Calculated properties

We ran MACE-MPA-0 (machine-learned potential) on BaCu₂P₄ (I4/mmm, No. 139) (remark: without LO-TO splitting) and found that its maximum zone-center phonon frequency (no LO-TO splitting) is 313 cm^-1.